Calculations on AgAuTe2 (C2/m, no. 12) with HSE06 yield a computed band gap with spin-orbit coupling of 0.00 eV.

With HSE06, we obtain for LaYCd6 (P4/nmm) (2 + 2 superlattice) a volume of 24.2 Å³/atom.

With LDA, we obtain for BiCdO3 (R3, no. 146) a volume of 14.2 Å³/atom.

With r2SCAN, we obtain for EuAl2S4 (europium thioaluminate) (Fddd, no. 70) a density of 3.47 g/cm³, an energy above competing phases of -78 meV/atom and a cohesive energy of 4.70 eV/atom.

With HSE06, we obtain for BaZrS3 (barium zirconium trisulfide) (Cmmm, no. 65) a volume of 25.4 Å³/atom.

Calculations on Fe2O(PO4) (C2/c) (at 300 K) with r2SCAN+U yield a cubic forces at classical thermal displacements percent of harmonic of 15, a four phonon percent of heat carrying phonons scattering of 17 and a tunnelling percent of conductivity of 16.

With r2SCAN+rVV10, we obtain for NiH6I2 (C2/m) an electrons per atom (filled shells, Ni 3d) of 8.8, a band centre from the valence band top (filled shells, Ni 3d) of -1.05 eV, an electrons per atom (filled shells, H 1s) of 1.0, a band centre from the valence band top (filled shells, H 1s) of -5.54 eV, an electrons per atom (filled shells, I 5p) of 5.2 and a band centre from the valence band top (filled shells, I 5p) of -2.87 eV.

With r2SCAN, we obtain for Co2CuLa (R-3m, no. 166) a mean field temperature of 1360 K and a Curie Weiss temperature of 1290 K.

With MACE-MPA-0 (machine-learned potential), we obtain for Au5PbGe (P4/mmm) (remark: without LO-TO splitting) a highest zone-center phonon frequency of 140 cm-1.

With r2SCAN+rVV10, we obtain for B2C6Ca (P6/mmm, no. 191) a shear modulus of 82 GPa and a Young's modulus of 207 GPa.

With r2SCAN, we obtain for NSb2Ti4 (I4/mmm, no. 139) a net spin moment (with spin-orbit coupling) of 0.43 μB per formula unit.

With r2SCAN+rVV10, we obtain for melt-quenched amorphous SiBaAlOxNy (Si:Ba:Al = 57:33:10, O:N = 84:16) (remark: a learned potential made the glass) a density of 3.74 g/cm³.

With r2SCAN+U, we obtain for Cs2F12KMn3 (C2/c, no. 15) an electrons per atom (filled shells, Cs 5p) of 6.0, a band centre from the valence band top (filled shells, Cs 5p) of -6.31 eV, an electrons per atom (filled shells, K 3p) of 6.0, a band centre from the valence band top (filled shells, K 3p) of -11.16 eV, an electrons per atom (filled shells, Mn 3d) of 4.8 and a band centre from the valence band top (filled shells, Mn 3d) of -3.66 eV.

Calculations on a pair made of Sb on a lattice site and Ga on a lattice site (SbGe–GaGe) in diamond-cubic germanium with HSE06 yield a net spin moment (charge 0) of 0 μB.

With r2SCAN with HSE06 band edges, we obtain for a Mg substitutional on Y (MgY) in Y4Al2O9 (yttrium aluminum monoclinic) (P21/c, no. 14) (reduced coordinates (0.41, 0.63, 0.06), position 4e) (remark: further charges may be stable) a zero phonon line (electron capture at charge 0) of 4.56 eV, a relaxation energy (electron capture at charge 0) of 1.33 eV, a mean phonon energy (electron capture at charge 0) of 59 meV, a lower bound on the Huang Rhys factor (electron capture at charge 0) of 22.5, a classical barrier to nonradiative capture (electron capture at charge 0) of 1.95 eV and an emission peak if radiative (electron capture at charge 0) of 3.23 eV.

With HSE06, we obtain for CdHgSSe (Cc, no. 9) a computed band gap of 0.92 eV.